With AFQMC on the volume (with the RPA's size correction), we obtain for ScAlB2O6 (space group C2/c) a volume by AFQMC of 8.06 Å³ per atom, a correction by AFQMC to the volume of -0.2 % and a bulk modulus by AFQMC of 238 GPa.